Ba2InNbO6 (Fm-3m) | HSE06 | volume of the conventional unit cell (Z = 4) 568.4 Å³ | volume per atom 14.21 Å³
D022 Ni₃V (I4/mmm, tetragonal) | PBEsol | volume of the conventional unit cell (8 atoms) 86.09 Å³
MoZn3 (Pmm2) | PET-OMAD-S (machine-learned potential) | volume of the conventional unit cell 57.02 Å³ | number of atoms in the cell 4 | volume per atom 14.25 Å³
rhombohedral Au₃BaKH₆ (R3, rhombohedral) | r2SCAN | volume of the conventional unit cell (hexagonal axes, 33 atoms) 740.9 Å³
Y3Sc2GaN6 (Pmm2) | r2SCAN | volume of the conventional unit cell 153.9 Å³ | number of atoms in the cell 12 | volume per atom 12.82 Å³
cubic AlHfAu₂ (Fm3̄m, cubic) | r2SCAN | volume of the conventional unit cell (16 atoms) 284.0 Å³ | volume per atom 17.75 Å³
trigonal InBiGeO₆ (P312, trigonal) | r2SCAN+rVV10 | volume of the conventional unit cell (Z = 1) 106.3 Å³
Mn2Ga2Sn (P-3m1) | MACE-MPA-0 (machine-learned potential) | volume of the conventional unit cell 86.36 Å³ | number of atoms in the cell 5 | volume per atom 17.27 Å³
Na4O12I3Br (R3) | MACE-MPA-0 (machine-learned potential) | volume of the conventional unit cell (hexagonal axes) 990.2 Å³ | number of formula units Z 3
rhombohedral Ru₃WC₄ (R3m, rhombohedral) | r2SCAN | volume of the conventional unit cell (hexagonal axes, Z = 3) 283.1 Å³ | volume per atom 11.80 Å³
monoclinic Au₃K₂CsBr₆ (C2/m, monoclinic) | PBEsol | volume of the conventional unit cell 1137 Å³ | number of atoms in the cell 24
rhombohedral SnK₂As₂O₆ (R3̄m, rhombohedral) | HSE06 | volume of the conventional unit cell (hexagonal axes, 33 atoms) 506.6 Å³ | volume per atom 15.35 Å³
BaLa4Cu5O13 (P4/m) | r2SCAN | volume of the conventional unit cell (Z = 1) 286.3 Å³
tetragonal IrMn₂Ge (P4/mmm, tetragonal) | HSE06 | volume of the conventional unit cell 58.15 Å³ | number of formula units Z 1
cubic IrZrP (F4̄3m, cubic) | WC | volume of the conventional unit cell 214.8 Å³ | number of atoms in the cell 12
tetragonal AlAu₄Sr₂Ge₃ (P4̄m2, tetragonal) | r2SCAN | volume of the conventional unit cell (10 atoms) 213.0 Å³
hexagonal PbAuBa (P6̄2m, hexagonal) | PBE | volume of the conventional unit cell 284.1 Å³ | number of formula units Z 3
monoclinic BeHg₂CdS₄ (Cm, monoclinic) | PBEsol | volume of the conventional unit cell 349.9 Å³ | number of atoms in the cell 16 | volume per atom 21.87 Å³
rhombohedral Co₄MoTi₃ (R3̄m, rhombohedral) | PBEsol | volume of the conventional unit cell (hexagonal axes) 307.0 Å³ | number of formula units Z 3
YAlOSe2 (P4/nmm) | HSE06 | volume of the conventional unit cell 190.9 Å³ | number of formula units Z 2 | volume per atom 19.09 Å³
orthorhombic Fe₁₀ScSi₂ (Immm, orthorhombic) | r2SCAN | volume of the conventional unit cell (26 atoms) 324.7 Å³ | volume per atom 12.49 Å³
monoclinic Sb₂Te₃ (P2₁/m, monoclinic) | LDA | volume of the conventional unit cell 323.1 Å³ | number of formula units Z 2
tetragonal Ga₂Co₂Ca (P4/nmm, tetragonal) | r2SCAN | volume of the conventional unit cell (10 atoms) 165.8 Å³ | volume per atom 16.58 Å³
hexagonal Sc₅Si₃ (P6₃/mcm, hexagonal) | r2SCANh | volume of the conventional unit cell (Z = 2) 313.3 Å³
orthorhombic Al₂CuPN₄ (Pmn2₁, orthorhombic) | r2SCAN | volume of the conventional unit cell (16 atoms) 160.5 Å³
monoclinic Bi₃TeSe₃ (P2₁/m, monoclinic) | r2SCAN+rVV10 | volume of the conventional unit cell 451.8 Å³ | number of formula units Z 2 | volume per atom 32.27 Å³
Sn3Si5 (Pm) | PBE | volume of the conventional unit cell 206.7 Å³ | number of formula units Z 1 | volume per atom 25.84 Å³
orthorhombic TiLu₂O₅ (Cmcm, orthorhombic) | r2SCAN | volume of the conventional unit cell (Z = 4) 443.5 Å³
L12 Pt₃Cr (Pm3̄m, cubic) | PET-OMat-S (machine-learned potential) | volume of the conventional unit cell (4 atoms) 59.80 Å³
monoclinic CsKSH₂Se (P2₁, monoclinic) | r2SCAN+rVV10 | volume of the conventional unit cell (Z = 2) 329.2 Å³
tetragonal Co₄Mn₃Ta (I4/mmm, tetragonal) | revTPSS | volume of the conventional unit cell (16 atoms) 182.4 Å³ | volume per atom 11.40 Å³
MoSi2-type AlAu₂ | PBEsol | volume of the conventional unit cell (6 atoms) 96.73 Å³